Crystal; Space group; Theory; Remark; Net magnetic moment [μB/formula unit]
LiSrEuTeO6; Pc; r2SCAN meta-GGA; -; 6.0
B5CN; C2; r2SCAN meta-GGA; -; 0.00
Bi23Ge2AsO40; P1; r²SCANh; -; 0.00
Ta3BC2; Pmmm; r2SCAN meta-GGA; -; 0.00
Pa3Si; Pm-3m; r2SCAN meta-GGA; -; 0.00
PbPdRb; F-43m; r2SCAN meta-GGA; -; 0.00
Li3Mg2UO6; C2/m; r²SCAN+U; -; 1.00
KTlMnSnI6; R3; PBEsol+SOC; another spin order may be lower; 5.00
UBa2RbS5; Immm; r²SCAN+rVV10; -; 0.00
Mg10Ni5Sc4O21; C2/m; HSE06 hybrid DFT; the magnetic order is undecided; 2.0
praseodymium oxysulphide; P-3m1; PBEsol+U+SOC; other calculations of this phase find no net moment; 3.89
Co5Te8; C2/m; r2SCAN meta-GGA; another spin order may be lower; 2.01